Computed values

1. Ti8C3N2 (space group C2/m), interstitial B: r2SCAN interstitial boron binding energy 0.82 eV, ΔV on adding one B atom 4.5 Å^3, change in total magnetization of the cell upon insertion of one B atom 0.00 Bohr magnetons